Calculated properties

crystal	symmetry	case	experiment	functional	remark	result
high-pressure hexagonal Li2CO3	-	-	-	DFT-r2SCAN	-	lithium electric field gradient (Vzz) -0.102 ×10²¹ V/m²; EFG asymmetry parameter η at the Li site 0.00; magnitude of the Li quadrupole coupling constant 0.099 MHz; highest zero-field quadrupole resonance frequency of the Li nuclei 0.050 MHz; carbon electric field gradient (Vzz) 3.34 ×10²¹ V/m²; EFG asymmetry parameter η at the C site 0.00
TaW3TcO15	P21	-	-	DFT-r2SCAN	-	calculated band gap 0.87 eV
Cu2 Pd4 Si1 Y1	R-3m, #166	ε_biax = +1.5% in the (0001) plane, all other strains zero	-	DFT-HSE06	-	calculated band gap 0.00 eV
Li1 O8 Ta3	C2/c, #15	N substituting for O (NO), crystallographic site 8f, atomic coordinates (0.12, 0.32, 0.08)	-	r²SCAN with HSE06 band edges	-	zero-phonon line (ZPL) for electron capture at q = 0 2.87 eV; dFC (electron capture, initial charge state 0) 1.33 eV; ⟨ħω⟩ (e⁻ capture, initial q = 0) 58 meV; lower bound on the electron–phonon coupling strength (Huang–Rhys S) for electron capture at defect charge 0 23.0; classical barrier for nonradiative electron capture in the 0 charge state 0.44 eV; free-to-bound emission peak (radiative electron capture, initial q = 0) 1.54 eV
F3 K2 Tl1	C2/m, #12	-	-	r²SCAN shifted to the HSE06 gap	-	long-wavelength limit of the optical refractive index n∞ 1.64; ion-clamped dielectric constant 2.69; index of refraction at 589 nm 1.67; Δn(λ → ∞) 0.019; Δn(589 nm) 0.025; Abbe's number 30
amorphous In90Mg10 oxide	-	-	-	r²SCAN+rVV10	a learned potential made the glass; this method failed its lab check; its conductivities tend to be low	AF thermal conductivity at 100 K 0.438 W/(m·K); AF thermal conductivity at 150 K 0.574 W/(m·K); AF thermal conductivity at 200 K 0.668 W/(m·K); AF thermal conductivity at 250 K 0.733 W/(m·K); AF thermal conductivity at 400 K 0.830 W/(m·K); AF thermal conductivity at 500 K 0.859 W/(m·K)
Bi1 Ni1 Te1	P3m1, #156	-	-	r²SCAN+rVV10	-	elastic stiffness constant C11 107 GPa; elastic stiffness constant C12 39.3 GPa; elastic stiffness constant C13 33.3 GPa; elastic stiffness constant C33 59.6 GPa; elastic stiffness constant C44 12.8 GPa; elastic stiffness constant C14 -6.7 GPa
4H-SiC	-	complex formed by Al substituting for Si and Sc substituting for Si (AlSi–ScSi)	-	DFT-r2SCAN	-	ΔE relative to the closest pair (lowest found, q = -2, d = 4.36 Å) -0.17 eV
Zr4W	I4/m	-	-	DFT-HSE06	-	enthalpy of formation 0.11 eV/atom
Ge4 Ni1 Rh3	Pm, #6	-	-	DFT-r2SCAN	-	mean Bader effective charge QB of Ni -0.07 e; mean Bader effective charge QB of Rh -0.45 e; mean Bader effective charge QB of Ge 0.35 e
Co2 Ga1 Y2	P4/mbm, #127	neutral vacancy on the Co sublattice (VCo), 30-atom host supercell	-	DFT-PBEsol	doubtful: it relaxed to a cell whose proportions differ from the given one's by over 8%	electronic density of states near the Fermi level (within about 0.4 eV) 0.914 states/eV per atom; spin polarization near EF -9.04 %; net magnetic moment of the simulation cell (spin only) 2.984 μ_B; highest spin magnetic moment among all atomic sites 0.494 μ_B
C14 PrOs2	-	-	saturation moment per atom = 0.487 μB	r²SCAN+rVV10	4f moments left out	net spin moment 0.00 μ_B/atom